Fe5Co4Ge [C2/m] by DFT (r2SCAN) → DOS at E$_{F}$ 0.30 per eV per atom
rhombohedral LaScS$_{2}$ [R3m, No. 160] by DFT (r2SCAN) → DOS at E$_{F}$ 0.28 per eV per atom
tetragonal MnPd$_{3}$Zn$_{2}$ [P4/mmm, No. 123] by DFT (r2SCAN) → DOS at E$_{F}$ 0.21 per eV per atom
Sc4Se3S [Cmmm] by DFT (r2SCAN) → DOS at E$_{F}$ 0.50 per eV per atom
TiW5Cr6 [Immm] by DFT (r2SCAN) → DOS at E$_{F}$ 0.40 per eV per atom
tetragonal BaNiCuSb$_{2}$ [I$\bar{4}$m2, No. 119] by DFT (r2SCAN) → DOS at E$_{F}$ 0.37 per eV per atom
tetragonal Sc$_{4}$Co$_{3}$Ni [P4/mmm, No. 123] by DFT (r2SCAN) → DOS at E$_{F}$ 0.35 per eV per atom
orthorhombic La$_{5}$IrAu$_{2}$ [Pbam, No. 55] by DFT (r2SCAN) → DOS at E$_{F}$ 1.01 per eV per atom
tetragonal La$_{2}$Ir$_{3}$CuGa$_{4}$ [P$\bar{4}$m2, No. 115] by DFT (r2SCAN) → DOS at E$_{F}$ 0.67 per eV per atom
orthorhombic Sr$_{2}$PtCu$_{3}$ [Pmm2, No. 25] by DFT (r2SCAN) → DOS at E$_{F}$ 0.35 per eV per atom
tetragonal Sc$_{9}$InAl$_{2}$ [P4/mmm, No. 123] by DFT (r2SCAN) → DOS at E$_{F}$ 0.69 per eV per atom
monoclinic PtAgAu [C2/m, No. 12] by DFT (r2SCAN) → DOS at E$_{F}$ 0.40 per eV per atom